First-principles data

SevenNet-l3i5 (machine-learned potential) gives ordered Ca3Mg0.5Cd1.5Ga (space group #107) a volume of 27.7 Å³/atom.

vdW-DF-cx gives silicon tetrafluoride (space group #217) a shear modulus (Hill average) of 3.74 GPa, a Young's modulus (Hill average) of 9.65 GPa, an elastic constant C11 of 9.20 GPa, an elastic constant C12 of 6.91 GPa and an elastic constant C44 of 7.78 GPa.